Calculated properties

| Crystal | Symmetry | Case | Functional | Remark | Result |
|---|---|---|---|---|---|
| ScRu2In | P4/mmm | - | DFT (r2SCAN) | - | real part of the dielectric constant at a wavelength of 633 nm 3.7; imaginary permittivity ε″ at 633 nm 10 |
| PrNiIn | P6̄2m | - | DFT (r2SCAN) | - | average interband contribution to Im(ε) in the 800–2500 nm range 31 |
| CoSb₃ | Im3̄ | V_{Sb}×, Sb-rich regime | DFT (r2SCAN) | - | energy of formation 2.93 eV |
| RbBrF₆ | R3̄m | - | DFT (r2SCAN) | - | K0 18 GPa |
| Li2NpSbTe4 | P2/m | - | r2SCAN+rVV10 | - | distance to the convex hull 40 meV per atom; atomisation energy per atom 3.50 eV per atom; density ρ 6.31 g cm⁻³; formation enthalpy with spin-orbit coupling -0.852 eV per atom |
| FeSb₂C₆O₆F₁₂ | P4/mnc | - | HSE06, with a core hole | - | spread of O 1s binding energies across sites (HSE06) 0.28 eV |
| Mg₂Cu₅Ga₄ | Fmmm | - | DFT (r2SCAN) | - | color coordinate L* 87; CIELAB red-green coordinate a* 0.00; CIELAB b* (+ yellow, − blue) 5; C*ab 5 |
| AuScO2 | R-3m | - | DFT (r2SCAN) | - | distance to the convex hull 18 meV per atom; atomisation energy per atom 5.71 eV per atom; density ρ 8.24 g cm⁻³; formation enthalpy with spin-orbit coupling -2.422 eV per atom |
| Bi₆O₈S | R3̄ | - | DFT (r2SCAN) | - | average Bader volume of Bi 22.8 Å³; average Bader volume of O 14.3 Å³; average Bader volume of S 29.4 Å³ |
| YAuGa₄ | Cmcm | - | DFT (r2SCAN) | - | average Bader volume of Y 16.4 Å³; average Bader volume of Au 23.8 Å³; average Bader volume of Ga 18.3 Å³ |
| HfZrInC | R3m | - | DFT (r2SCAN) | - | plasma frequency ωp 3.81 eV; root mean square (RMS) electron velocity on the Fermi surface 6.76 ×10⁵ m/s; λ × ρ0 23.3 ×10⁻¹⁶ Ω m²; minimum plasma frequency 1.40 eV; Drude plasma energy (maximum over directions) 4.56 eV; ρ0λ along the best axis 16.3 ×10⁻¹⁶ Ω m² |
| PtRh₂Cu | Cmmm | - | DFT (r2SCAN) | - | calculated bandgap 0.00 eV |
| KAlP₄O₁₂ | C2/m | - | DFT (r2SCAN) | - | average Bader volume of K 20.4 Å³; average Bader volume of Al 3.1 Å³; average Bader volume of P 2.8 Å³; average Bader volume of O 16.4 Å³ |
| Sr₂TaO₄ | I4/mmm | V_{O}× (next to 1 Ta), 35-site supercell | N12 | - | average DOS within approximately ±0.4 eV of the Fermi level 0.280 states/eV per atom |
| C₆H₄F₈N₂O₆ | P1̄ | uniaxial [100] strain of -1.5% | rVV10 | - | calculated bandgap 4.22 eV |
| Ba3Al2SnSi | Imm2 | - | DFT (r2SCAN) | - | ρλ along the worst axis 457 ×10⁻¹⁶ Ω m² |
| YBiO₄ | P2₁/c | - | DFT (r2SCAN) | - | r.m.s. amplitude of vibration of yttrium parallel to the a axis at 298 K 0.077 angstrom; rms vibrational amplitude of Y in the b direction at 298 K 0.068 angstrom; rms vibrational amplitude of yttrium in the c direction at 298 K 0.068 angstrom; r.m.s. amplitude of vibration of bismuth parallel to the a axis at 298 K 0.060 angstrom; rms vibrational amplitude of Bi in the b direction at 298 K 0.061 angstrom; rms vibrational amplitude of bismuth in the c direction at 298 K 0.058 angstrom |
| GaSb(110)–Ho interface | - | - | DFT (r2SCAN) | - | interfacial energy -2.47 J m-2 |
| cubic MgPd(100)/ferroelectric orthorhombic ZrO₂(100) stack | - | - | r2SCAN+rVV10 | this method failed a lab check: work of separation | interface separation energy 1.30 J m-2 |
| alpha-ZrI₂ | - | electron carriers | HSE06+SOC | - | Seebeck coefficient at 600 K and a carrier concentration of 1e+18 cm⁻³ -497 μV K⁻¹; Seebeck coefficient at 600 K and a carrier concentration of 1e+19 cm⁻³ -512 μV K⁻¹; Seebeck coefficient at 600 K and a carrier concentration of 1e+20 cm⁻³ -319 μV K⁻¹; Seebeck coefficient at 600 K and a carrier concentration of 1e+21 cm⁻³ -128 μV K⁻¹ |
| TaPd | P4/nmm | uniaxial [100] strain of +1.6% | hybrid DFT (HSE06) | - | calculated bandgap 0.00 eV |
| ZrSSe on MoS2 | - | - | HSE06 with r2SCAN's spin-orbit shift | - | calculated energy gap of MoS₂ 2.07 eV; calculated energy gap of ZrSSe 1.38 eV |
| Gd5O4(SeO3)2Br3 | C2/m | - | DFT (r2SCAN) | - | highest lattice vibrational frequency 917 cm-1; highest long-wavelength LO phonon frequency ωLO 917 cm-1; average phonon frequency ⟨ω⟩ 280 cm-1; first-moment Debye temperature 537 K; width of the largest phonon bandgap 141 cm-1; E_ZPE 52.0 meV per atom |
| CuSnIrS4 | Imma | at 600 K | DFT (r2SCAN) | - | frequency below which phonons contribute 50% of κL in 100 nm grains 55 cm-1; frequency below which phonons contribute 90% of κL in 100 nm grains 143 cm-1 |